Simulation summary

DFT-r2SCAN predicts that Cs4 F12 Hg3 Na1 [Im-3m] has a shear modulus of elasticity of 17.6 GPa, an E of 46.7 GPa, a Poisson's ratio ν of 0.33, a D_calc of 6.12 g/cm3, a bulk modulus −V(∂P/∂V) of 45.6 GPa and an elastic anisotropy (universal index) of 0.01. DFT-r2SCAN gives CsCl-type CaPd [Pm-3m] a shear modulus of elasticity of 22.7 GPa, an E of 60.6 GPa, a Poisson's ratio ν of 0.33, a D_calc of 5.65 g/cm3, a bulk modulus −V(∂P/∂V) of 61.2 GPa and an elastic anisotropy (universal index) of 0.27. DFT-r2SCAN gives In4 Pd4 Sr3 [I-43m] a shear modulus of elasticity of 21.9 GPa, an E of 59.3 GPa, a Poisson's ratio ν of 0.35, a D_calc of 6.80 g/cm3, a bulk modulus −V(∂P/∂V) of 66.7 GPa and an elastic anisotropy (universal index) of 0.00. DFT-r2SCAN gives As2 C2 Mn1 Ti3 [P3m1] a shear modulus of elasticity of 99.7 GPa, an E of 250 GPa, a Poisson's ratio ν of 0.25, a D_calc of 6.05 g/cm3, a bulk modulus −V(∂P/∂V) of 167 GPa and an elastic anisotropy (universal index) of 0.71. DFT-r2SCAN predicts that Mo2 Nb6 Ta1 [C2/m] has a shear modulus of elasticity of 41.8 GPa, an E of 117 GPa, a Poisson's ratio ν of 0.40, a D_calc of 9.86 g/cm3, a bulk modulus −V(∂P/∂V) of 195 GPa and an elastic anisotropy (universal index) of 1.3. r2SCAN+U predicts that Ga1 O8 V3 [Cm] has a shear modulus of elasticity of 62.3 GPa, an E of 164 GPa, a Poisson's ratio ν of 0.32, a D_calc of 4.26 g/cm3, a bulk modulus −V(∂P/∂V) of 144 GPa and an elastic anisotropy (universal index) of 0.27. DFT-r2SCAN gives N4 Sr1 Ti3 [R-3m] a shear modulus of elasticity of 157 GPa and an E of 383 GPa. DFT-r2SCAN gives Cu1 K2 O7 P2 [Pnma] a shear modulus of elasticity of 18.7 GPa, an E of 47.9 GPa, a Poisson's ratio ν of 0.28, a D_calc of 2.93 g/cm3, a bulk modulus −V(∂P/∂V) of 30.3 GPa and an elastic anisotropy (universal index) of 2.3. DFT-r2SCAN predicts that Al1 Cu1 Hf1 [P-62m] has a shear modulus of elasticity of 88.1 GPa, an E of 219 GPa, a Poisson's ratio ν of 0.24, a D_calc of 9.28 g/cm3, a bulk modulus −V(∂P/∂V) of 142 GPa and an elastic anisotropy (universal index) of 0.36. DFT-r2SCAN predicts that As24 N8 Nb1 Sn16 Zn15 [P1] has a shear modulus of elasticity of 37 GPa and an E of 94 GPa. DFT-r2SCAN gives Bi2 O9 Se3 [P2_1/c] a shear modulus of elasticity of 21.0 GPa, an E of 50.7 GPa, a Poisson's ratio ν of 0.21, a D_calc of 6.07 g/cm3, a bulk modulus −V(∂P/∂V) of 27.7 GPa and an elastic anisotropy (universal index) of 1.4. DFT-r2SCAN gives Mg1 Pd5 Zn4 [P4/mmm] a shear modulus of elasticity of 54.8 GPa, an E of 146 GPa, a Poisson's ratio ν of 0.33, a D_calc of 9.52 g/cm3, a bulk modulus −V(∂P/∂V) of 145 GPa and an elastic anisotropy (universal index) of 1.4. DFT-r2SCAN gives Ta4Mo3Rh [Pmmm] a shear modulus of elasticity of 96.8 GPa, an E of 257 GPa, a Poisson's ratio ν of 0.33, a D_calc of 14.1 g/cm3, a bulk modulus −V(∂P/∂V) of 245 GPa and an elastic anisotropy (universal index) of 0.30. DFT-r2SCAN gives Cu12Al3Ge [P4/mmm] a shear modulus of elasticity of 53.2 GPa, an E of 143 GPa, a Poisson's ratio ν of 0.34, a D_calc of 7.83 g/cm3, a bulk modulus −V(∂P/∂V) of 150 GPa and an elastic anisotropy (universal index) of 2.6. r2SCAN+U gives In3 Mn1 O6 [R-3] a shear modulus of elasticity of 64.8 GPa, an E of 172 GPa, a Poisson's ratio ν of 0.33, a D_calc of 6.60 g/cm3, a bulk modulus −V(∂P/∂V) of 165 GPa and an elastic anisotropy (universal index) of 0.30. DFT-r2SCAN gives HfBeSi [P63/mmc] a shear modulus of elasticity of 127 GPa, an E of 298 GPa, a Poisson's ratio ν of 0.18, a D_calc of 8.52 g/cm3, a bulk modulus −V(∂P/∂V) of 152 GPa and an elastic anisotropy (universal index) of 0.10. r2SCAN+U gives Ag2 Mn3 O8 [C2/m] a shear modulus of elasticity of 46.5 GPa, an E of 125 GPa, a Poisson's ratio ν of 0.35, a D_calc of 5.77 g/cm3, a bulk modulus −V(∂P/∂V) of 133 GPa and an elastic anisotropy (universal index) of 1.8. DFT-r2SCAN predicts that Cl1 O3 Se1 Sm1 [Pnma] has a shear modulus of elasticity of 18.7 GPa, an E of 48.4 GPa, a Poisson's ratio ν of 0.30, a D_calc of 4.42 g/cm3, a bulk modulus −V(∂P/∂V) of 29.4 GPa and an elastic anisotropy (universal index) of 7.2. r2SCAN+U gives Ca2 Cr1 O4 [Pnma] a shear modulus of elasticity of 45 GPa and an E of 116 GPa. DFT-r2SCAN predicts that Mo1 O6 Pr2 [I4_1/acd] has a shear modulus of elasticity of 50.4 GPa, an E of 131 GPa, a Poisson's ratio ν of 0.30, a D_calc of 5.97 g/cm3, a bulk modulus −V(∂P/∂V) of 109 GPa and an elastic anisotropy (universal index) of 0.10. DFT-r2SCAN predicts that Ca2 Ni1 Si1 [R3m] has a shear modulus of elasticity of 14 GPa and an E of 38 GPa. DFT-r2SCAN predicts that Gd1 Zn2 [Imma] has a shear modulus of elasticity of 29.9 GPa, an E of 77.9 GPa, a Poisson's ratio ν of 0.30, a D_calc of 7.93 g/cm3, a bulk modulus −V(∂P/∂V) of 64.3 GPa and an elastic anisotropy (universal index) of 0.68. DFT-r2SCAN gives Ce1 Pd1 Sn1 [Pnma] a shear modulus of elasticity of 32.5 GPa, an E of 86.2 GPa, a Poisson's ratio ν of 0.33, a D_calc of 8.51 g/cm3, a bulk modulus −V(∂P/∂V) of 81.4 GPa and an elastic anisotropy (universal index) of 0.18. DFT-r2SCAN gives Ga1 Ni1 Zn1 [P4_2/mmc] a shear modulus of elasticity of 57 GPa and an E of 148 GPa.